First-principles data

[r2SCAN meta-GGA] LiCu4FeO8 in R3m: conventional cell volume (hexagonal axes) = 412.4 Å³, number of atoms in the cell = 42
[MEAM (force field)] L12 Pd3Fe in Pm-3m: unit-cell volume (4 atoms) = 56.92 Å³
[MACE-MPA-0 (machine-learned potential)] Hf2PtPd in Cmmm: unit cell volume (8 atoms) = 147.3 Å³, volume per atom = 18.41 Å³
[r2SCAN meta-GGA] Hf2CN in P63/mmc: unit cell volume = 192.6 Å³, number of atoms in the cell = 16
[r²SCAN+rVV10] Pt3Al in Pm-3m: unit cell volume (Z = 1) = 58.36 Å³
[DFT-LDA] NbAg3 in Fm-3m: conventional cell volume = 262.3 Å³, number of formula units Z = 4, volume per atom = 16.39 Å³
[r2SCAN meta-GGA] ordered Hf0.125Ti0.875Si in Fmmm: unit cell volume (64 atoms) = 950.3 Å³
[DFT (PBEsol)] Sr2ZnPBi in P21/m: unit cell volume (10 atoms) = 299.5 Å³
[PET-OMat-S (machine-learned potential)] Sc3N2 in P-3m1: volume of the unit cell (5 atoms) = 71.34 Å³
[r2SCAN meta-GGA] CaRh in Pnma: unit cell volume (Z = 4) = 191.0 Å³
[r²SCAN+rVV10] C3H9Li2NO7S in P-1: cell volume V (46 atoms) = 399.3 Å³, volume per atom = 8.680 Å³
[r2SCAN meta-GGA] HgZnGa3As3Se2 in Cc: volume of the conventional unit cell (40 atoms) = 957.2 Å³, volume per atom = 23.93 Å³
[DFT (PBEsol)] NbCr7 in C2/m: volume of the unit cell = 191.3 Å³, number of formula units Z = 2
[r2SCAN meta-GGA] HfNbCS in P-6m2: conventional cell volume (8 atoms) = 114.2 Å³
[optB86b-vdW] perovskite RbCoF3: conventional cell volume (Z = 1) = 69.90 Å³
[DFT (PBEsol)] Ga2NAs in P3m1: volume of the conventional unit cell (Z = 1) = 66.53 Å³